SrRh3Ge2 (Imma, no. 74); r2SCAN; interband ε2 (3 eV) 8.5; interband ε2 (5 eV) 6.5
C8H24Br3N4O4Pd (C2); r2SCAN+rVV10; theoretical band gap 0.00 eV
Mg2OS (Pmmn, no. 59); r2SCAN; formation energy -2.26 eV per atom
RbAlF4 (Pmmn, no. 59); r2SCAN (remark: without LO-TO splitting); highest zone-center phonon 686 cm⁻¹
K7CaGd2B15O30 (R32, no. 155); r2SCAN; magnetic moment 0.25 μB per atom
RaPdO3 (P6_3/mmc, no. 194); r2SCAN; nearest neighbours (Pd–O) 2.02 Å; nearest neighbours (Ra–O) 2.93 Å
Mo5Si3/Ge(111) interface; r2SCAN with HSE06 band edges; electron barrier 0.66 eV; hole barrier -0.01 eV
Ra2PaAmO6 (Fm-3m, no. 225); r2SCAN shifted to the HSE06 gap; refractive index at long wavelengths 1.97; electronic permittivity 3.86; refractive index at 589 nm 2.00; Abbe number 34; onset of direct absorption at 1 per μm 3.29 eV; theoretical onset above band gap 0.18 eV
orthorhombic LaGaO3 (Pnma), interstitial La; r2SCAN with HSE06 band edges (remark: further charges may be stable); unpaired electrons (charge +3) 0.00; unpaired electrons (charge +2) 1; unpaired electrons (charge 0) 1; unpaired electrons (charge -1) 0.00
Ba4In6O13 (Iba2, no. 45); r2SCAN; elastic constant (C44) 51.3 GPa; elastic constant (C55) 45.9 GPa; elastic constant (C66) 54.0 GPa
half-Heusler MgPtSn; r2SCAN; nearest neighbours (Mg–Pt) 2.73 Å; nearest neighbours (Pt–Sn) 2.73 Å
C6H4BrClO (P2_1/c, no. 14); r2SCAN+rVV10 shifted to the HSE06 gap; refractive index at 589 nm (along b) 1.67; refractive index at 589 nm (at 41° from a) 1.84; refractive index at 589 nm (at 22° from c) 2.05
defect chalcopyrite CdIn2Se4 (I-4); r2SCAN+rVV10; electron mass (in the ab plane) 0.14 m_e; electron mass (along c) 0.18 m_e; vs expt.: CdIn2Se4 (α, P-42m): electron mass = 0.15 m_e (300 K, thermoelectric power)
TaRu3Ge2 (P4/mmm, no. 123); r2SCAN; bulk modulus 245 GPa
Ag3NbF8 (C222, no. 21); r2SCAN+rVV10; energy above hull 144 meV/atom; cohesive energy 4.11 eV/atom; density 4.23 g/cm³
K2NaCl3 (P-3m1, no. 164); HSE06; theoretical least direct gap 6.52 eV
C9H14O3 (P-1, no. 2); r2SCAN+rVV10; electrons per atom (filled shells, C 2p) 2.9; band centre from the valence band top (filled shells, C 2p) -4.94 eV; electrons per atom (filled shells, H 1s) 0.6; band centre from the valence band top (filled shells, H 1s) -5.64 eV; electrons per atom (filled shells, O 2p) 4.7; band centre from the valence band top (filled shells, O 2p) -5.01 eV
Sr2AuGe2 (C2/m, no. 12); r2SCAN; interband ε2 (3 eV) 11; interband ε2 (5 eV) 5.7
Sc3GaTe6 (Cmc21), Ga on Te's site, site 4a at 0 0.46 0.8; HSE06 (remark: further charges may be stable); transition level above valence band (+3/+1) 0.23 eV; transition level below conduction band (+3/+1) 0.82 eV; transition level above valence band (+1/0) 0.91 eV; transition level below conduction band (+1/0) 0.14 eV; transition level above valence band (0/-1) 0.95 eV; transition level below conduction band (0/-1) 0.11 eV
Nb3GeC (Cmcm, no. 63), (130) face; r2SCAN; surface energy 1.76 J/m²
Y3SnSe6 (Cmc2_1, no. 36); r2SCAN+rVV10; field gradient Vzz (Sn) 4.61 ×10²¹ V/m²; field gradient's asymmetry (Sn) 0.60
Cs2Sn2Sb2Te (C2/m, no. 12); r2SCAN+rVV10; band centre from the Fermi level (filled shells, Te 5p) -2.11 eV
Zr5Al3P (P6_3/mcm, no. 193); r2SCAN; states at the Fermi level 0.68 per eV per atom
KGeIO6 (P312, no. 149); HSE06; formation energy -1.03 eV per atom
Al5As3Se3 (Pmm2), at 600 K; r2SCAN; median free path (heat carriers) 44 nm; median speed (heat carriers) 2.3 km/s; median lifetime (heat carriers) 18 ps
CdAs2 (I4_122, no. 98); r2SCAN+rVV10; formation energy -0.13 eV per atom; vs expt.: formation enthalpy = -18 kJ/mol
β-Ca3N2; r2SCAN; mean Bader basin volume (Ca) 14.4 Å³; mean Bader basin volume (N) 23.7 Å³
Zr2Pt2InSb (I-42d, no. 122); r2SCAN; rms displacement at 298 K (Zr, c) 0.063 Å; rms displacement at 298 K (Zr, perpendicular to c) 0.064 Å; rms displacement at 298 K (Pt, c) 0.066 Å; rms displacement at 298 K (Pt, perpendicular to c) 0.066 Å; rms displacement at 298 K (In, c) 0.069 Å; rms displacement at 298 K (In, perpendicular to c) 0.070 Å
CO2 (P4_2/mnm, no. 136); MACE-MPA-0+D3(BJ) (machine-learned potential) (remark: doubtful: it relaxed to a cell whose proportions differ from the given one's by over 8%); energy relative to the Pa-3 structure 6.00 meV/atom
Pb2FeIrO8 (Cmmm, no. 65); r2SCAN; theoretical band gap 0.00 eV
ErCu4Au (F-43m); r2SCAN; mean Bader charge (Er) 1.63 e; mean Bader charge (Cu) -0.19 e; mean Bader charge (Au) -0.86 e
Ca6AuAg (I4/mmm, no. 139), (100) face, 5.2 Å thin film; HSE06 (remark: doubtful: it includes the strain energy of another functional's geometry); surface energy 0.48 J/m²